According to r2SCAN, tetragonal AgIn8La2 (P4/mmm) has an E_above_hull of 6 meV per atom, an E_coh of 3.17 eV per atom, a total DOS at the Fermi energy of 0.42 per eV per atom, a band-structure Sommerfeld coefficient γ_band of 10.8 mJ/(mol K²) and a mass per unit volume of 7.49 g/cc.

According to r2SCAN, tetragonal BaGa2PdZn (I-4m2) has an E_above_hull of 56 meV per atom, an E_coh of 3.19 eV per atom, a total DOS at the Fermi energy of 0.39 per eV per atom, a band-structure Sommerfeld coefficient γ_band of 4.60 mJ/(mol K²) and a mass per unit volume of 6.83 g/cc.

According to r2SCAN, YCoAl2 (Cmcm) has a heat capacity Cv at 50 K of 18.4 J/(mol K), a heat capacity Cv at 100 K of 51.2 J/(mol K), a heat capacity Cv at 200 K of 81.2 J/(mol K), a heat capacity Cv at 298 K of 90.8 J/(mol K), a heat capacity Cv at 600 K of 97.2 J/(mol K) and a heat capacity Cv at 1000 K of 98.8 J/(mol K).

At the r2SCAN level, monoclinic B4F2Gd4O11 (C2/c) shows a phonon entropy Sph(50 K) of 25 J/(mol K), a phonon entropy Sph(100 K) of 92 J/(mol K), a phonon entropy Sph(200 K) of 233 J/(mol K), a phonon entropy Sph(298 K) of 357 J/(mol K), a phonon entropy Sph(600 K) of 638 J/(mol K) and a phonon entropy Sph(1000 K) of 882 J/(mol K).

At the r2SCAN level, doubly substituted Ni3In (Ni → Ag at 9 of 18 Ni sites, In → Pb at 2 of 6 In sites) (remark: it fails the test of stability) shows a relative volume of formation of -8.73 %, a ΔfH of 0.1049 eV/atom and an energy relative to the lowest-energy decomposition products of 0.1791 eV/atom.

According to PBEsol, monoclinic HfO4Sn (P2_1/c) has a wavenumber of the lowest-lying optical phonon at the Brillouin zone centre (negative if imaginary) of 86.84 cm⁻¹, a mean linear thermal expansivity at 300 K of 2.782 10⁻⁶/K, a Gruneisen gamma at 300 K of 0.667, a heat capacity at 300 K under constant pressure of 115.02 J/(mol K) and an entropy (298.15 K) of 117.66 J/(mol K).

According to a learned potential, harmonic, at constant volume, without any electrons' part, on a structure that the potential relaxed and DFT didn't, tetragonal BaMn2Sn2 (I4/mmm) has a harmonic heat capacity at 298 K by a learned potential of 121.0 J/(mol K).

According to r2SCAN, orthorhombic Ba2Ga3Si (Fmmm) has an E_above_hull of 0.0 meV per atom, an E_coh of 3.46 eV per atom, a total DOS at the Fermi energy of 0.40 per eV per atom, a band-structure Sommerfeld coefficient γ_band of 5.70 mJ/(mol K²) and a mass per unit volume of 5.09 g/cc.

At the PBEsol level, cubic Ba2GaO6V (Fm-3m) shows a wavenumber of the lowest-lying optical phonon at the Brillouin zone centre (negative if imaginary) of 134.8 cm⁻¹, a one-third of the trace of the high-frequency dielectric tensor of 6.492, a mean linear thermal expansivity at 300 K of 14.50 10⁻⁶/K, a Gruneisen gamma at 300 K of 2.622, a heat capacity at 300 K under constant pressure of 211.9 J/(mol K) and an entropy (298.15 K) of 219.7 J/(mol K).

According to r2SCAN, harmonic, hexagonal Ni5Zr (P6/mmm) has a r2SCAN ratio of the top to the bottom of the first phonon gap (1 if gapless) of 1, a r2SCAN ZPE of 36.7 meV per atom and an entropy of lattice vibrations at 298 K at the r2SCAN level of 179.4 J/(mol K).

According to PBEsol+DMFT, rhombohedral CoCu6 (R-3m) has an electronic specific heat coefficient Cel/T of 32.830 mJ/(mol K²).

According to PBEsol+DMFT, MoFe2ScN (P4/mmm) (remark: not the ground state) has an electronic specific heat coefficient Cel/T of 49.935 mJ/(mol K²).

According to a learned potential, harmonic, on a structure that the potential relaxed and DFT didn't, trigonal GeLaO6Ta (P312) has a first phononic band gap edge ratio from a machine-learned interatomic potential (upper/lower, 1 when there is no gap) of 1.09, a vibrational zero-point energy calculated with a machine learning force field of 69.2 meV per atom and a vibrational entropy at 298 K from a machine-learning potential of 177.3 J/(mol K).

According to r2SCAN, orthorhombic CoSi2Zr (Immm) has an E_above_hull of 34 meV per atom, an E_coh of 5.65 eV per atom, a total DOS at the Fermi energy of 0.30 per eV per atom, a band-structure Sommerfeld coefficient γ_band of 2.84 mJ/(mol K²) and a mass per unit volume of 5.89 g/cc.

According to r2SCAN, rhombohedral ordered Ba3.5Ca0.5IrO6 (R32) has a heat capacity Cv at 50 K of 63 J/(mol K), a heat capacity Cv at 100 K of 129 J/(mol K), a heat capacity Cv at 200 K of 206 J/(mol K), a heat capacity Cv at 298 K of 238 J/(mol K), a heat capacity Cv at 600 K of 264 J/(mol K) and a heat capacity Cv at 1000 K of 271 J/(mol K).

At the r2SCAN level, cubic NiPSr (P2_13) shows an E_above_hull of 53 meV per atom, an E_coh of 4.23 eV per atom, a total DOS at the Fermi energy of 0.31 per eV per atom, a band-structure Sommerfeld coefficient γ_band of 2.19 mJ/(mol K²) and a mass per unit volume of 5.04 g/cc.

At the r2SCAN level, orthorhombic Mn5PdPt6 (Immm) shows an E_above_hull of 0.0 meV per atom, an E_coh of 5.19 eV per atom, a total DOS at the Fermi energy of 0.39 per eV per atom, a band-structure Sommerfeld coefficient γ_band of 11.2 mJ/(mol K²), a mass per unit volume of 14.52 g/cc and a ΔHf (incl. SOC) of -0.646 eV per atom.

According to r2SCAN, cubic CsO6Se2Y (Pa-3) has a heat capacity Cv at 50 K of 62 J/(mol K), a heat capacity Cv at 100 K of 116 J/(mol K), a heat capacity Cv at 200 K of 170 J/(mol K), a heat capacity Cv at 298 K of 198 J/(mol K), a heat capacity Cv at 600 K of 232 J/(mol K) and a heat capacity Cv at 1000 K of 243 J/(mol K).

According to r2SCAN, orthorhombic Mo3Ta3V2 (Immm) has an E_above_hull of 51 meV per atom, an E_coh of 6.40 eV per atom, a total DOS at the Fermi energy of 0.79 per eV per atom, a band-structure Sommerfeld coefficient γ_band of 14.88 mJ/(mol K²), a mass per unit volume of 12.19 g/cc and a ΔHf (incl. SOC) of -0.144 eV per atom.

According to r2SCAN, monoclinic Ag3Cl2F6Sn (C2/m) has an E_above_hull of 0.0 meV per atom, an E_coh of 3.33 eV per atom, a total DOS at the Fermi energy of 0.31 per eV per atom, a band-structure Sommerfeld coefficient γ_band of 8.6 mJ/(mol K²), a mass per unit volume of 5.09 g/cc and a ΔHf (incl. SOC) of -1.687 eV per atom.

At the r2SCAN+rVV10 level, tetragonal BiCa (P4/mmm) shows an E_above_hull of 74 meV per atom, an E_coh of 3.24 eV per atom, a total DOS at the Fermi energy of 0.32 per eV per atom, a band-structure Sommerfeld coefficient γ_band of 1.52 mJ/(mol K²), a mass per unit volume of 6.85 g/cc and a ΔHf (incl. SOC) of -0.859 eV per atom.

According to r2SCAN, CuSn:Co (1 Co_Cu per 10 Cu sites) has a relative volume of formation of -5.83 %, a ΔfH of -0.0443 eV/atom and an energy relative to the lowest-energy decomposition products of 0.0036 eV/atom.

According to r2SCAN+U, rhombohedral B2CrInO6 (R-3) has a heat capacity Cv at 50 K of 12 J/(mol K), a heat capacity Cv at 100 K of 48 J/(mol K), a heat capacity Cv at 200 K of 112 J/(mol K), a heat capacity Cv at 298 K of 152 J/(mol K), a heat capacity Cv at 600 K of 210 J/(mol K) and a heat capacity Cv at 1000 K of 233 J/(mol K).

At the PBEsol+DMFT level, rhombohedral AlTiW6 (R-3m) shows an electronic specific heat coefficient Cel/T of 16.008 mJ/(mol K²).